DFT results

crystal & symmetry & system & method & hole mobility calculated with full matrix elements [cm² V⁻¹ s⁻¹] \\
\hline
rhombohedral TlYS$_2$ & R$\bar{3}$m, #166 & carriers: holes & full matrix elements in PBEsol, on HSE06's bands & 78 \\
chalcopyrite BeSiN$_2$ & - & carriers: holes & full matrix elements in PBEsol, on HSE06's bands & 76 \\
orthorhombic Al$_3$Si$_{10}$P$_3$ & Pmm2, #25 & carriers: holes & full matrix elements in PBEsol, on HSE06's bands & 420 \\
tetragonal CuAlTe$_2$ & I$\bar{4}$2d, #122 & - & full matrix elements in PBEsol, on HSE06's bands & 330 \\
MgBeSe2 & I-42d & - & full matrix elements in PBEsol, on HSE06's bands & 55 \\
tetragonal CuAl$_3$Sb$_2$Te$_2$ & P$\bar{4}$m2, #115 & - & full matrix elements in PBEsol, on HSE06's bands & 370 \\